Compound	Symmetry	System	Method	Remark	Formation enthalpy [eV atom⁻¹]	lab value
CaIr4B4	P42/nmc	-	DFT (r2SCAN)	-	-0.5	-
Gd2AsO2	I4/mmm	-	DFT (PBEsol)	-	-2.7	-
NbZrC	P-3m1	4/4 SL	DFT (r2SCAN)	-	-0.7	-
PtPdHf	I4mm	-	DFT (r2SCAN)	-	-1.0	-
carbon diselenide (CSe2)	P-3m1	-	PET-OMat-S (machine-learned potential)	doubtful: it includes the strain energy of another functional's geometry	1.3	-
C16H13NO2	P-1	-	r2SCAN+rVV10	-	-0.1	-
AcLaNa2Te4	P2/m	-	r2SCAN+rVV10	-	-1.6	-
Al4GaP2As3	I-4m2	-	SG4	-	-0.4	-
CdBeSe2	Pna2_1	-	SCAN	doubtful: it includes the strain energy of another functional's geometry	-0.8	-
La4PNSe2	P2/m	-	r2SCAN+rVV10	-	-2.0	-
LaNa2CsI6	R3	-	PET-OMAD-S (machine-learned potential)	-	-1.5	-
Ti3C2Ga MAX phase	-	-	DFT (PBEsol)	-	-0.9	-
PaBeSrN3	P2_1/m	-	DFT (r2SCAN)	-	-1.5	-
K8Bi2Te	Immm	-	hybrid DFT (HSE06)	-	-0.6	-
aluminium trichloride (AlCl3)	C2/m	-	MACE-MPA-0 (a learned potential that was trained on PBE), at its own relaxed structure and not DFT's	-	-1.5	formation enthalpy = -704.2 kJ/mol, or -1.825 eV/atom (298.15 K)
BaEu2PdO5	P4/mbm	-	DFT (r2SCAN)	-	-2.6	-